Within DFT (r2SCAN), ZnZr₄N₂S (space group P6̄m2) is found to have a worst-axis ρ0λ of 31.7 ×10⁻¹⁶ Ω m².
Within DFT (r2SCAN), CaAuGa (space group Pnma) is found to have a worst-axis ρ0λ of 28.6 ×10⁻¹⁶ Ω m².